Computed values

Crystal	Space group	Functional	Result
BaRhSbO<sub>6</sub>	P312, No. 149	r2SCAN shifted to the HSE06 gap	computed absorption threshold measured from the band-gap energy 0.03 eV; direct absorption onset at α = 10 μm⁻¹ 1.74 eV; photovoltaic efficiency limit of a 0.5 μm film from direct optical transitions 27.7 %
NaGa<sub>2</sub>I<sub>3</sub>	I4/mmm, No. 139	r2SCAN+rVV10 shifted to the HSE06 gap	computed absorption threshold measured from the band-gap energy 0.02 eV; direct absorption onset at α = 10 μm⁻¹ 2.86 eV; direct contribution to the absorption coefficient at 589 nm 0.00 per μm; photovoltaic efficiency limit of a 0.5 μm film from direct optical transitions 17.7 %
LaAgTeSe	P2<sub>1</sub>/c, No. 14	r2SCAN+rVV10 shifted to the HSE06 gap	computed absorption threshold measured from the band-gap energy 0.08 eV; direct absorption onset at α = 10 μm⁻¹ 2.30 eV; direct contribution to the absorption coefficient at 589 nm 3.9 per μm; photovoltaic efficiency limit of a 0.5 μm film from direct optical transitions 29.5 %
C12H10Br2CdN4S2	C2/c	r2SCAN+rVV10 shifted to the HSE06 gap	computed absorption threshold measured from the band-gap energy 0.07 eV; direct absorption onset at α = 10 μm⁻¹ 4.27 eV; direct contribution to the absorption coefficient at 589 nm 0.00 per μm; photovoltaic efficiency limit of a 0.5 μm film from direct optical transitions 14.3 %
Ca<sub>3</sub>BiP	R-3c, No. 167	r2SCAN+rVV10 shifted to the HSE06 gap	computed absorption threshold measured from the band-gap energy 0.17 eV; direct absorption onset at α = 10 μm⁻¹ 1.94 eV; direct contribution to the absorption coefficient at 589 nm 13 per μm; photovoltaic efficiency limit of a 0.5 μm film from direct optical transitions 27.9 %
CeZrV<sub>2</sub>O<sub>6</sub>	R3, No. 146	r2SCAN+U shifted to the HSE06 gap	computed absorption threshold measured from the band-gap energy 0.03 eV; direct absorption onset at α = 10 μm⁻¹ 2.05 eV; photovoltaic efficiency limit of a 0.5 μm film from direct optical transitions 13.9 %
Y4Se5S	C2/m	r2SCAN+rVV10 shifted to the HSE06 gap	computed absorption threshold measured from the band-gap energy 1.98 eV; direct absorption onset at α = 10 μm⁻¹ 3.17 eV; direct contribution to the absorption coefficient at 589 nm 0.19 per μm; photovoltaic efficiency limit of a 0.5 μm film from direct optical transitions 3.6 %
NaPtF<sub>5</sub>	C2/c, No. 15	r2SCAN shifted to the HSE06 gap	computed absorption threshold measured from the band-gap energy 0.75 eV; direct absorption onset at α = 10 μm⁻¹ 3.62 eV; direct contribution to the absorption coefficient at 589 nm 0.00 per μm; photovoltaic efficiency limit of a 0.5 μm film from direct optical transitions 4.1 %
Ba3GeSe5	Pnma	r2SCAN+rVV10 shifted to the HSE06 gap	computed absorption threshold measured from the band-gap energy 0.22 eV; direct absorption onset at α = 10 μm⁻¹ 3.05 eV; direct contribution to the absorption coefficient at 589 nm 0.00 per μm; photovoltaic efficiency limit of a 0.5 μm film from direct optical transitions 10.4 %
Cs<sub>3</sub>RbAu<sub>2</sub>Sb<sub>2</sub>	Pm, No. 6	r2SCAN+rVV10 shifted to the HSE06 gap	computed absorption threshold measured from the band-gap energy 0.19 eV; direct absorption onset at α = 10 μm⁻¹ 2.15 eV; direct contribution to the absorption coefficient at 589 nm 7.3 per μm; photovoltaic efficiency limit of a 0.5 μm film from direct optical transitions 24.4 %
Ba<sub>2</sub>CdZnO<sub>2</sub>Te<sub>2</sub>	P3m1, No. 156	r2SCAN+rVV10 shifted to the HSE06 gap	computed absorption threshold measured from the band-gap energy 0.07 eV; direct absorption onset at α = 10 μm⁻¹ 3.33 eV; direct contribution to the absorption coefficient at 589 nm 0.00 per μm; photovoltaic efficiency limit of a 0.5 μm film from direct optical transitions 7.6 %
ScInSnI<sub>6</sub>	P312, No. 149	r2SCAN+rVV10 shifted to the HSE06 gap	computed absorption threshold measured from the band-gap energy 0.15 eV; direct absorption onset at α = 10 μm⁻¹ 2.72 eV; direct contribution to the absorption coefficient at 589 nm 0.00 per μm; photovoltaic efficiency limit of a 0.5 μm film from direct optical transitions 11.1 %
YCr2MoO6	R3	r2SCAN+U shifted to the HSE06 gap	computed absorption threshold measured from the band-gap energy 1.07 eV; direct absorption onset at α = 10 μm⁻¹ 4.03 eV; direct contribution to the absorption coefficient at 589 nm 0.00 per μm; photovoltaic efficiency limit of a 0.5 μm film from direct optical transitions 0.6 %
zinc indium selenide	P3m1, No. 156	r2SCAN+rVV10 shifted to the HSE06 gap	computed absorption threshold measured from the band-gap energy 0.07 eV; direct absorption onset at α = 10 μm⁻¹ 2.10 eV; direct contribution to the absorption coefficient at 589 nm 10 per μm; photovoltaic efficiency limit of a 0.5 μm film from direct optical transitions 20.0 %
C<sub>7</sub>H<sub>6</sub>N<sub>4</sub>O<sub>4</sub>	P-1, No. 2	r2SCAN+rVV10 shifted to the HSE06 gap	computed absorption threshold measured from the band-gap energy 0.06 eV; direct absorption onset at α = 10 μm⁻¹ 2.18 eV; photovoltaic efficiency limit of a 0.5 μm film from direct optical transitions 18.7 %
Li2CaCdSb2	Pmc21	r2SCAN shifted to the HSE06 gap	computed absorption threshold measured from the band-gap energy 0.41 eV; direct absorption onset at α = 10 μm⁻¹ 2.13 eV; direct contribution to the absorption coefficient at 589 nm 9.3 per μm; photovoltaic efficiency limit of a 0.5 μm film from direct optical transitions 21.0 %
MnIn<sub>2</sub>PuO<sub>8</sub>	Cmmm, No. 65	r2SCAN shifted to the HSE06 gap	computed absorption threshold measured from the band-gap energy 0.31 eV; direct absorption onset at α = 10 μm⁻¹ 2.65 eV; direct contribution to the absorption coefficient at 589 nm 0.15 per μm; photovoltaic efficiency limit of a 0.5 μm film from direct optical transitions 16.1 %
Ac<sub>2</sub>Te<sub>2</sub>S	Cmc2<sub>1</sub>, No. 36	r2SCAN+rVV10 shifted to the HSE06 gap	computed absorption threshold measured from the band-gap energy 0.41 eV; direct absorption onset at α = 10 μm⁻¹ 3.07 eV; direct contribution to the absorption coefficient at 589 nm 0.13 per μm; photovoltaic efficiency limit of a 0.5 μm film from direct optical transitions 12.8 %
RbZnNiCl6	C2	r2SCAN+U+rVV10 shifted to the HSE06 gap	computed absorption threshold measured from the band-gap energy 0.00 eV; direct absorption onset at α = 10 μm⁻¹ 1.70 eV; photovoltaic efficiency limit of a 0.5 μm film from direct optical transitions 31.9 %
FrTlTe<sub>2</sub>	I4/mcm, No. 140	r2SCAN shifted to the HSE06 gap with spin–orbit coupling	computed absorption threshold measured from the band-gap energy 1.03 eV; direct absorption onset at α = 10 μm⁻¹ 1.88 eV; direct contribution to the absorption coefficient at 589 nm 21 per μm; photovoltaic efficiency limit of a 0.5 μm film from direct optical transitions 7.6 %
Li2Ni3AsO8	R-3	r2SCAN+U shifted to the HSE06 gap	computed absorption threshold measured from the band-gap energy 0.26 eV; direct absorption onset at α = 10 μm⁻¹ 2.67 eV; direct contribution to the absorption coefficient at 589 nm 0.00 per μm; photovoltaic efficiency limit of a 0.5 μm film from direct optical transitions 9.4 %
CsNaHfSe<sub>3</sub>	Cmcm, No. 63	r2SCAN+rVV10 shifted to the HSE06 gap	computed absorption threshold measured from the band-gap energy 0.24 eV; direct absorption onset at α = 10 μm⁻¹ 2.88 eV; direct contribution to the absorption coefficient at 589 nm 0.00 per μm; photovoltaic efficiency limit of a 0.5 μm film from direct optical transitions 8.4 %
C24H24N6O8S2Zn	P-1	r2SCAN+rVV10 shifted to the HSE06 gap	computed absorption threshold measured from the band-gap energy 0.10 eV; direct absorption onset at α = 10 μm⁻¹ 2.91 eV; direct contribution to the absorption coefficient at 589 nm 0.00 per μm; photovoltaic efficiency limit of a 0.5 μm film from direct optical transitions 6.2 %
Tl<sub>4</sub>Bi<sub>2</sub>S<sub>5</sub>	Pnma, No. 62	r2SCAN shifted to the HSE06 gap with spin–orbit coupling	computed absorption threshold measured from the band-gap energy 0.10 eV; direct absorption onset at α = 10 μm⁻¹ 1.69 eV; direct contribution to the absorption coefficient at 589 nm 32 per μm; photovoltaic efficiency limit of a 0.5 μm film from direct optical transitions 29.4 %
Rb5Au3O2	Pbam	r2SCAN+rVV10 shifted to the HSE06 gap	computed absorption threshold measured from the band-gap energy 0.15 eV; direct absorption onset at α = 10 μm⁻¹ 3.89 eV; direct contribution to the absorption coefficient at 589 nm 0.89 per μm; photovoltaic efficiency limit of a 0.5 μm film from direct optical transitions 16.2 %
Ca3Ge2As4	P21/c	r2SCAN shifted to the HSE06 gap	computed absorption threshold measured from the band-gap energy 0.48 eV; direct absorption onset at α = 10 μm⁻¹ 2.10 eV; direct contribution to the absorption coefficient at 589 nm 10 per μm; photovoltaic efficiency limit of a 0.5 μm film from direct optical transitions 20.1 %
LaGaSe<sub>2</sub>	Pmc2<sub>1</sub>, No. 26	r2SCAN+rVV10 shifted to the HSE06 gap	computed absorption threshold measured from the band-gap energy 0.66 eV; direct absorption onset at α = 10 μm⁻¹ 2.16 eV; direct contribution to the absorption coefficient at 589 nm 8.5 per μm; photovoltaic efficiency limit of a 0.5 μm film from direct optical transitions 14.8 %
SrLaPS	R3m, No. 160	r2SCAN+rVV10 shifted to the HSE06 gap	computed absorption threshold measured from the band-gap energy 0.25 eV; direct absorption onset at α = 10 μm⁻¹ 2.08 eV; direct contribution to the absorption coefficient at 589 nm 11 per μm; photovoltaic efficiency limit of a 0.5 μm film from direct optical transitions 22.8 %
LiCa<sub>2</sub>BiSe<sub>4</sub>	P2/m, No. 10	r2SCAN shifted to the HSE06 gap with spin–orbit coupling	computed absorption threshold measured from the band-gap energy 0.20 eV; direct absorption onset at α = 10 μm⁻¹ 2.21 eV; direct contribution to the absorption coefficient at 589 nm 6.3 per μm; photovoltaic efficiency limit of a 0.5 μm film from direct optical transitions 24.2 %
LiCrGeS<sub>3</sub>	P2<sub>1</sub>/m, No. 11	r2SCAN+rVV10 shifted to the HSE06 gap	computed absorption threshold measured from the band-gap energy 0.13 eV; direct absorption onset at α = 10 μm⁻¹ 2.04 eV; direct contribution to the absorption coefficient at 589 nm 10 per μm; photovoltaic efficiency limit of a 0.5 μm film from direct optical transitions 24.6 %
LiIn2PaS6	R3	r2SCAN shifted to the HSE06 gap	computed absorption threshold measured from the band-gap energy 0.04 eV; direct absorption onset at α = 10 μm⁻¹ 2.93 eV; direct contribution to the absorption coefficient at 589 nm 0.00 per μm; photovoltaic efficiency limit of a 0.5 μm film from direct optical transitions 8.9 %
Cu<sub>3</sub>VO<sub>6</sub>	Cmc2<sub>1</sub>, No. 36	r2SCAN shifted to the HSE06 gap	computed absorption threshold measured from the band-gap energy 0.25 eV; direct absorption onset at α = 10 μm⁻¹ 2.59 eV; direct contribution to the absorption coefficient at 589 nm 0.00 per μm; photovoltaic efficiency limit of a 0.5 μm film from direct optical transitions 11.6 %